With r2SCAN+rVV10, we obtain for rhombohedral RbErS$_{2}$(0001) on cubic GaAs(111)B a separation work of 0.606 J m⁻², a shortest interatomic distance across the interface of 2.23 Å and an interfacial dipole shift of -4.89 eV. With r2SCAN meta-GGA, we obtain for lead disulfide [I4/mcm, tetragonal] a mean optical dielectric constant of 11.80.